1. trigonal IrCu$_2$Te$_6$ (space group P$\bar{3}$1m): PBEsol+DMFT Sommerfeld parameter γ 11.907 mJ/(mol K²)
2. orthorhombic Ti$_3$InN (space group Cmmm): PBEsol+DMFT Sommerfeld parameter γ 14.220 mJ/(mol K²)
3. tetragonal PdCuPO (space group P4/nmm): PBEsol+DMFT Sommerfeld parameter γ 9.584 mJ/(mol K²)
4. C15 LaRh$_2$ (space group Fd$\bar{3}$m): PBEsol+DMFT Sommerfeld parameter γ 3.783 mJ/(mol K²) [measured: Sommerfeld coefficient = 6.39 mJ/(mol K²)]
5. orthorhombic Sr$_2$Cu$_2$O$_5$ (space group Pbam), +1.2% [100] uniaxial strain: PBEsol+DMFT Sommerfeld parameter γ 3.033 mJ/(mol K²)
6. Co15AgSn4 (space group P4/mmm): PBEsol+DMFT Sommerfeld parameter γ 370.0 mJ/(mol K²)
7. ZrRuCoAl (space group F-43m): PBEsol+DMFT Sommerfeld parameter γ 1.328 mJ/(mol K²)
8. tetragonal Zr$_4$Co$_3$NiSi$_4$ (space group I$\bar{4}$2m), +1.5% (001) biaxial strain, out-of-plane dimension fixed: PBEsol+DMFT Sommerfeld parameter γ 71.24 mJ/(mol K²)